With r2SCAN+rVV10 shifted to the HSE06 gap, we obtain for Ra2NpS6 (space group P42/nmc) a computed onset above band gap of 0.15 eV, an onset of direct absorption at 10 per μm of 2.30 eV, a direct absorption at 589 nm of 0.00 per μm and an efficiency of an ideal solar cell 0.5 μm thick by direct absorption of 16.7 %.